First-principles data

Ca2Mg2As2O in I4/mmm, #139; r2SCAN + spin-orbit coupling; undoped conductivity over relaxation time (a, 900 K) 0.0028 ×10¹⁸ per Ω m s; undoped conductivity over relaxation time (c, 900 K) 0.00035 ×10¹⁸ per Ω m s
TaVIr6Al4 in I4/mmm, #139; r2SCAN meta-GGA; energy of formation -0.92 eV per atom
NaLa2Lu3 in P-6m2; r2SCAN meta-GGA (remark: the magnetic order is undecided); largest atomic moment 0.28 μB; magnetisation 0.04 T; size of the spin polarisation at Fermi level 11 %; lead of parallel spins over the best other order 0.4 meV per magnetic atom
SrCu2OSe in Cmcm, #63; r2SCAN meta-GGA; reflectance (450 nm) 32 %; reflectance (550 nm) 31 %; reflectance (633 nm) 29 %; reflectance (650 nm) 29 %
Fe3Ir4 in I4/mmm, #139; r2SCAN meta-GGA; nearest neighbours (Fe–Fe) 2.48 Å; nearest neighbours (Fe–Ir) 2.57 Å
monoclinic Bi2In4S9 (001)/sulvanite-type Cu3VSe4 (110); r2SCAN+rVV10; work of separation 0.665 J/m²; shortest distance across 2.16 Å; interface dipole 0.204 eV
CuInZrSe3 in Cmcm, #63, vacancy on the selenium sublattice, site (0, 0.37, 0.05), multiplicity 8, Wyckoff letter f; HSE06 hybrid DFT (remark: further charges may be stable); transition level above valence band (+2/0) 0.56 eV; transition level below conduction band (+2/0) 0.23 eV
Ta2V3Re in R-3m, #166; HSE06 hybrid DFT; lowest optical phonon at the zone centre (negative if imaginary) 150.6 cm⁻¹
a-Be2Pr2O5/GaN heterojunction; r2SCAN with hybrid band edges (remark: a learned potential made the glass; 4f levels left out); hole barrier 1.015 eV
Eu2Cu2SiGe in P-6m2, #187; SevenNet-0 (machine-learned potential); elastic constant C44 24.39 GPa; Poisson's ratio (Hill average) 0.351; longitudinal speed of sound in a polycrystal 3.678 km/s; transverse speed of sound in a polycrystal 1.764 km/s; elastic Debye temperature 212.5 K
Hf3PtAu2Zn3 in P-62m; r2SCAN meta-GGA; colour CIELAB (L*) 79; colour CIELAB (a*) -4; colour CIELAB (b*) 2; colour CIELAB (C*) 4
Tl3BiCl6 in P42/m, #84; r2SCAN+rVV10; nearest neighbours (Bi–Cl) 2.70 Å; nearest neighbours (Tl–Cl) 3.10 Å